Calculated properties

cubic rubidium mercury platinum bromide Rb₂HgPtBr₆ (No. 225); r²SCAN+rVV10; nearest neighbours (Pt–Br): 2.53 Å; nearest neighbours (Hg–Br): 2.88 Å; nearest neighbours (Rb–Br): 3.83 Å
V2Pt9Ag (P4/mmm); DFT-r2SCAN; nearest neighbours (V–Pt): 2.66 Å; nearest neighbours (Pt–Pt): 2.73 Å; nearest neighbours (Pt–Ag): 2.76 Å
tetragonal bismuth nickel oxide Bi₂NiO₆ (No. 136); DFT-r2SCAN; nearest neighbours (Ni–O): 2.03 Å; nearest neighbours (Bi–O): 2.11 Å
hexagonal strontium hafnium nitride SrHf₃N₄ (No. 194); DFT-r2SCAN; nearest neighbours (Hf–N): 2.20 Å; nearest neighbours (Sr–N): 2.61 Å
tetragonal SrAu₂Sn₂ intermetallic (No. 139); DFT-r2SCAN; nearest neighbours (Au–Sn): 2.75 Å; nearest neighbours (Sr–Au): 3.66 Å
tetragonal Ca₂YAg₂ intermetallic (No. 127); DFT-r2SCAN; nearest neighbours (Ag–Ag): 2.85 Å; nearest neighbours (Y–Ag): 3.11 Å; nearest neighbours (Ca–Ag): 3.19 Å
Ti4SnSiC2 (P-6m2); DFT-r2SCAN; nearest neighbours (Ti–C): 2.12 Å; nearest neighbours (Ti–Si): 2.69 Å; nearest neighbours (Ti–Sn): 2.95 Å
tetragonal La₅Mg₂Al intermetallic (No. 139); DFT-r2SCAN; nearest neighbours (La–Al): 3.46 Å; nearest neighbours (La–La): 3.46 Å; nearest neighbours (La–Mg): 3.46 Å